Within DFT (r2SCAN), the Sr-Ir-Sn compound SrIrSn2 (space group P2_1/m) is found to have a colour parameter L* of 73, a redness (a*) of 3, a CIELAB b* of 10 and a metric chroma C*ab of 11.

CaIn2Se4 (calcium indium selenide) (space group P-42m) was studied in DFT (PBEsol) (remark: doubtful), where its average ε∞ equals 5.991 and its n∞ (orientational average) equals 2.448.

Within PBEsol+SOC, FePbF6 (space group Fm-3m) is found to have a total magnetic moment per atom of 0.51 Bohr magnetons per atom.

Within r2SCAN+rVV10, SiH2Cl2 (space group Fdd2) is found to have a density-of-states mass of conduction electrons of 1.2 m_0, an effective density of states at the conduction band edge at 300 K of 3.5e+19 cm⁻³, an E_CB2 − E_CB1 of 0.07 eV, a mh* of 1.7 m_0, a hole density-of-states effective mass of 1.7 m_0 and a Nv at 300 K of 5.7e+19 cm⁻³.

Within DFT (r2SCAN), the Lu-Zn compound LuZn3 (space group Pnma) is found to have an Im ε_inter at ħω = 0.5 eV of 66, an Im ε_inter at ħω = 0.75 eV of 40, an Im ε_inter at ħω = 1 eV of 40, an Im ε_inter at ħω = 1.25 eV of 33, an Im ε_inter at ħω = 1.5 eV of 30 and an Im ε_inter at ħω = 2 eV of 20.

Within DFT (r2SCAN), NbVPt6 (space group P4/mmm) is found to have a mean atoms-in-molecules (AIM) charge on Nb of 1.73 e, a mean atoms-in-molecules (AIM) charge on V of 1.37 e and a mean atoms-in-molecules (AIM) charge on Pt of -0.52 e.

AuF (gold fluoride) (space group Pnma) was studied in r2SCAN+rVV10, where its optical reflectivity R at 450 nm equals 33 %, its optical reflectivity R at 550 nm equals 35 %, its optical reflectivity R at 633 nm equals 37 % and its optical reflectivity R at 650 nm equals 37 %.

Within DFT (r2SCAN), Ir2FeSi (iridium iron silicide) (space group P4/mmm) is found to have a Fermi-level DOS including spin-orbit effects of 0.33 per eV per atom and a cohesive energy with SOC of 5.90 eV per atom.

The (111) surface of Hf2PdSb3 (space group P-4m2) was studied in DFT (PBEsol), where its work function φ equals 4.44 eV.

the Au-Cu-In compound Au2CuIn4 (space group C2/m) (P = 1 GPa) was studied in DFT-LDA, where its electronic DOS in a window of about ±0.2 eV centered on the Fermi energy equals 0.368 states/eV per atom.

Within r2SCAN, against HSE06's band edges, O in an interstitial position (O(i)) in MgGa2GeN4 (space group I-42m) is found to have a depth of the donor charge transition level from the CBM of 2.15 eV, an EA − EV of 2.69 eV and a trap depth of the deepest defect level, relative to the nearest band edge of 1.28 eV.

Within DFT (r2SCAN), rock-salt ScAs (space group Fm-3m) is found to have a distance between the nearest scandium and arsenic atoms of 2.74 angstrom.

Within hybrid DFT (HSE06), Ca2MnInO5 (calcium manganese indium oxide) (space group P2_1) is found to have a largest sphere-integrated Mn moment magnitude of 3.22 μ_B.

Within r2SCAN+rVV10, Sr2CaWO6 (space group I4/m) is found to have a theoretical density of 6.01 g/cm^3, an energy relative to the most stable decomposition products of 16 meV per atom and an atomisation energy per atom of 6.24 eV per atom.

Within G0W0 with spin-orbit coupling, CdGaSbTe (space group R3m) is found to have a calculated energy gap of 0.49 eV.

HfSn3S3Se5 (space group P3m1) was studied in HISS, where its calculated minimum vertical band gap equals 1.649 eV.